{"compound": "Cd3Cu9GeSb3S13", "space_group": "R3", "method": "HSE06 hybrid DFT", "volume per atom [Å³/atom]": 20.6}
{"compound": "Y2TaPdS6", "space_group": "P21/c", "method": "r²SCAN+rVV10", "volume per atom [Å³/atom]": 20.2}
{"compound": "C13H15N3O2S", "space_group": "P-1", "method": "HSE06 hybrid DFT", "calculated E_gap [eV]": 5.24}
{"compound": "ScGaGe", "space_group": "Cmmm", "method": "r2SCAN meta-GGA", "L* value": 81, "CIELAB red-green coordinate a*": 3, "CIE 1976 b* coordinate": 0.00, "chroma in the CIE L*a*b* colour space": 3}
{"compound": "scheelite-type NaIO4", "space_group": "I41/a", "method": "r2SCAN meta-GGA", "electron Fröhlich coupling constant": 3.03, "stabilisation energy of the electron polaron [meV]": 126, "polaron mass for electrons [mₑ]": 1.1, "averaged LO-phonon energy E_LO [meV]": 40}
{"compound": "CdCu2GeSe3Te", "space_group": "Cm", "system": "uniaxial [010] strain of +0.5%", "method": "DFT-LDA", "total energy per atom referenced to zero strain [meV atom⁻¹]": 0.130, "uniaxial tensile stress (negative in compression) [GPa]": 0.331}
{"compound": "TiHf2Se3Te3", "space_group": "P3m1", "system": "0.5 GPa", "method": "N12-SX", "calculated E_gap [eV]": 0.00}
{"compound": "Ba2In3Al4Sn", "space_group": "P-4m2", "method": "r2SCAN meta-GGA", "remark": "metallic, and in good metals electrons carry most of the heat", "bulk modulus divided by modulus of rigidity": 1.71, "longitudinal elastic wave velocity (v_l) [km/s]": 4.02, "transverse sound velocity [km/s]": 2.31, "Debye sound velocity v_D [km/s]": 2.56, "Debye temperature [K]": 254, "theoretical minimum κ_L [W m-1 K-1]": 0.53}